Calculations on amorphous Ni–B–P (48 at.% Ni, 29 at.% B and 23 at.% P) with DFT (r2SCAN) (remark: a learned potential made the glass; not converged) yield a thermopower at 300 K of -3.4 μV/K.
Calculations on amorphous Ni–Au–B–P (44 at.% Ni, 31 at.% Au, 18 at.% B and 7 at.% P) with DFT (r2SCAN) (remark: a learned potential made the glass; not converged) yield a thermopower at 300 K of 2.0 μV/K.
Calculations on amorphous Zr51P20Ta19Cu10 with DFT (r2SCAN) (remark: a learned potential made the glass; not converged) yield a thermopower at 300 K of 1.1 μV/K.
With DFT (r2SCAN), we obtain for amorphous W53B37N5Ta5 (remark: a learned potential made the glass; not converged) a thermopower at 300 K of -3.3 μV/K.